Computed values

Sc3RuIn3Sn2 (space group P-62m) was studied in r²SCAN, where its field gradient Vzz (Sc) equals -2.07 ×10²¹ V/m², its field gradient's asymmetry (Sc) equals 0.35, its quadrupole coupling size (Sc) equals 11.0 MHz, its highest NQR line (Sc) equals 2.33 MHz, its field gradient Vzz (Ru) equals 3.98 ×10²¹ V/m² and its field gradient's asymmetry (Ru) equals 0.00.
monoclinic KPb$_2$PuBr$_8$ (space group P2/m) was studied in r²SCAN+rVV10, where its formation energy equals -1.46 eV/atom.
Within r²SCAN, alpha-CsHF$_2$ is found to have a highest phonon frequency of 1603 cm-1, a highest longitudinal phonon frequency at gamma of 1603 cm-1, a mean phonon frequency of 440 cm-1, a Debye temperature of the mean phonon frequency of 844 K, a widest phonon gap of 571 cm-1 and a zero point energy of 81.9 meV/atom.
P63/mcm Ti5Si3(0001) on P6/mmm YGa2(0001) was studied in r²SCAN+rVV10, where its work of separation equals 3.45 J/m², its shortest distance across equals 2.55 Å and its contact potential equals -1.61 eV.
Within r²SCAN, TaVNi6 (space group Cmmm) is found to have a lowest optical phonon at the zone centre (negative if imaginary) of 116.1 cm⁻¹.
orthorhombic La$_2$CoCuAu (space group Cmcm) was studied in r²SCAN, where its mean field temperature equals 1220 K, its Curie Weiss temperature equals 1220 K and its magnon bandwidth equals 1110 meV.
Within r²SCAN, tetragonal Sc$_2$TaPd$_9$ (space group P4/mmm) (remark: metallic, and in good metals electrons carry most of the heat) is found to have a bulk over shear modulus of 2.07, a longitudinal sound speed of 5.17 km/s, a transverse sound speed of 2.81 km/s, a mean sound speed of 3.13 km/s, a Debye temperature of 374 K and a minimum lattice thermal conductivity of 0.97 W/(m K).
orthorhombic Cr$_2$FeAl (space group Pmmm) was studied in BLYP (remark: doubtful: the run may have ended in a false, metastable or unconverged electronic or spin state), where its magnetic moment equals 0.00 μB/atom.
orthorhombic Pd$_6$Cu$_5$Si (space group Cmmm) was studied in r²SCAN, where its electrons per atom (filled shells, Pd 4d) equals 9.4, its band centre from the Fermi level (filled shells, Pd 4d) equals -3.29 eV, its electrons per atom (filled shells, Cu 3d) equals 9.8, its band centre from the Fermi level (filled shells, Cu 3d) equals -2.31 eV, its electrons per atom (filled shells, Si 3p) equals 2.7 and its band centre from the Fermi level (filled shells, Si 3p) equals -4.89 eV.
Within HSE06+D3, orthorhombic GaAsSe (space group Pnma) (remark: relaxed again to a volume 8% smaller than its try's) is found to have a highest vibration at Γ, without the longitudinal shift, in HSE06 of 321 cm⁻¹, a scattering efficiency of the strongest Raman line above 50 cm⁻¹ in HSE06 of 7145.9 10⁻⁹ per cm and steradian, a share of the strongest Raman line in the spectrum's area, in HSE06 of 32 %, a scattering efficiency of all the Raman lines above 50 cm⁻¹, longitudinal ones aside, in HSE06 of 22324.2 10⁻⁹ per cm and steradian and a frequency of the strongest Raman line in HSE06 of 205 cm⁻¹.
tetragonal Y$_3$Ni$_2$Au (space group P4/mmm) (using the Y$_3$Ni$_2$Cu cell parameters) was studied in PBEsol (remark: without LO-TO splitting), where its highest zone-center phonon equals 192 cm-1.
Within r²SCAN+rVV10, NaBiS2 (space group C2/c) is found to have a bulk modulus of 29 GPa.
Within HSE06, trigonal TaNb$_2$MoCo$_8$ (space group P3m1) is found to have a magnetic moment of 1.61 μB/atom.
chalcopyrite AgAlS2 (space group I-42d) was studied in perturbation theory (r²SCAN), where its electronic permittivity, as AMSET was given it equals 5.3.
Within r²SCAN+D4, monoclinic B$_2$TeO$_6$(010) surface (space group P2$_1$/c) is found to have a surface ionization energy of 8.43 eV.
N-type carriers in tetragonal Ag$_2$CdGeTe$_4$ (space group I-4) was studied in HSE06 with spin–orbit coupling, where its Seebeck coefficient at 900 K (doping 1e+18 per cm³) equals -352 μV/K, its Seebeck coefficient at 900 K (doping 1e+19 per cm³) equals -316 μV/K, its Seebeck coefficient at 900 K (doping 1e+20 per cm³) equals -179 μV/K and its Seebeck coefficient at 900 K (doping 1e+21 per cm³) equals -76 μV/K.